MgNb2O4 (Pnnm) by r2SCAN, quasi-harmonic to first order, at constant pressure, with the electrons' part, if any → C$_{p}$(300 K) from r2SCAN 128.8 J/(mol K)
Ca$_{2}$IrAuC (#123) by r2SCAN → energy above the hull (EAH) 47 meV atom⁻¹, atomization energy per atom 4.99 eV per atom, density of states at the Fermi level 0.29 per eV per atom, bare electronic specific heat coefficient γ 3.40 mJ/(mol K²), density ρ 8.00 g/cm3, formation energy with SOC -0.516 eV per atom
amorphous Ge41As28Te31 by r2SCAN+rVV10 (remark: a learned potential made the glass) → vibrational contribution to the entropy at room temperature 5.00 k_B per atom, phonon zero-point energy 24.8 meV atom⁻¹
Cu$_{7}$Au$_{3}$Al$_{4}$ (#12) by r2SCAN → energy above the hull (EAH) 73 meV atom⁻¹, atomization energy per atom 3.89 eV per atom, density of states at the Fermi level 0.28 per eV per atom, bare electronic specific heat coefficient γ 9.4 mJ/(mol K²), density ρ 9.82 g/cm3, formation energy with SOC -0.195 eV per atom